DFT results

According to PET-OMat-S (machine-learned potential), CsMoTeO6 (space group P312) has a conventional cell volume of 169.5 Å³ and a number of formula units Z of 1. According to HSE06 hybrid DFT, Na2Ti3O7 (space group P21/m) has a conventional cell volume of 289.4 Å³ and a number of formula units Z of 2. According to PET-OMat-S (machine-learned potential), Ti3Ru5RhAl3 (space group P4mm) has a conventional cell volume (Z = 1) of 169.6 Å³. According to PET-OMAD-S (machine-learned potential), InGa2AlP3Sb (space group Cm) has a conventional cell volume (16 atoms) of 374.3 Å³. According to r2SCAN+U+rVV10, CoNpI6 (space group C2/m) has a conventional cell volume (16 atoms) of 631.0 Å³. At the PBE+D3(BJ) level, Al8Te3Se3S2 (space group Pm) shows a conventional cell volume (16 atoms) of 416.6 Å³ and a volume per atom of 26.03 Å³. According to r2SCAN+rVV10, zinc aluminum telluride (ZnAl2Te4) (space group P2) has a conventional cell volume of 428.3 Å³, a number of atoms in the cell of 14 and a volume per atom of 30.59 Å³. According to DFT (PBEsol), GeSb (space group Fm-3m) has a conventional cell volume of 187.3 Å³ and a number of formula units Z of 4.